Simulation summary

r2SCAN+rVV10 with HSE06 band edges run on Pd₃P₂S₈ (space group P-3m1), As-on-S substitution, 6i site, fractional coordinates 0.18, 0.82, 0.19, growth regime where this defect forms most readily finished: formation energy with Fermi level in mid gap = 1.38 eV
r2SCAN with HSE06 band edges run on anorthite (CaAl₂Si₂O₈) (space group P-1), Al-on-Si antisite defect, 2i site, fractional coordinates 0.4, 0.76, 0.45, growth regime where this defect forms most readily finished: formation energy with Fermi level in mid gap = 0.80 eV
r2SCAN+rVV10 with HSE06 band edges run on GeSiS₃ (space group P2₁/c), H interstitial, under the most favorable growth conditions for the defect finished: formation energy with Fermi level in mid gap = 1.41 eV
r2SCAN with HSE06 band edges run on Mg₂Si₂AsP₃ (space group C2), As-on-P antisite defect, Wyckoff 4c, x = 0.25, y = 0.26, z = 0.71, in the chemical potential limit that most favors the defect finished: formation energy with Fermi level in mid gap = 0.01 eV
r2SCAN with HSE06 band edges run on B-Ta₂O₅, Mg interstitial, under the most favorable growth conditions for the defect (remark: further charges may be stable) finished: formation energy with Fermi level in mid gap = -2.33 eV
r2SCAN with HSE06 band edges run on Ba₂InO₃F (space group P4/nmm), missing O atom, 4f (0.75, 0.25, 0.26), growth limit minimizing the defect's ΔHf (remark: further charges may be stable) finished: formation energy with Fermi level in mid gap = 0.85 eV
r2SCAN with HSE06 band edges run on half-Heusler LiAlGe, missing Al atom, under the most favorable growth conditions for the defect (remark: further charges may be stable) finished: formation energy with Fermi level in mid gap = 2.22 eV
r2SCAN with HSE06 band edges run on Ag₂GeO₃ (space group P2₁2₁2₁), F-on-O substitution, 4a site (0.15, 0.92, 0.96), in equilibrium with the host's decomposition products finished: formation energy with Fermi level in mid gap = 0.82 eV
r2SCAN with HSE06 band edges run on Li₄InAsO₆ (space group C2), In-on-Li antisite defect, 2a (0, 0.67, 0), allowed μi giving the lowest defect ΔHf (remark: further charges may be stable) finished: formation energy with Fermi level in mid gap = 0.39 eV
r2SCAN with HSE06 band edges run on β-NaGaO₂, Ga-on-Na antisite defect, under the most favorable growth conditions for the defect (remark: further charges may be stable) finished: formation energy with Fermi level in mid gap = -0.44 eV
r2SCAN with HSE06 band edges run on zinc blende Ge₀.₅Si₀.₅ (space group F-43m), Hf-on-Si substitution, under the most favorable growth conditions for the defect finished: formation energy with Fermi level in mid gap = 4.18 eV
r2SCAN+rVV10 with HSE06 band edges run on Cd₂Sn₂AsP₃ (space group C2), In-on-Cd substitution, under the most favorable growth conditions for the defect finished: formation energy with Fermi level in mid gap = -0.06 eV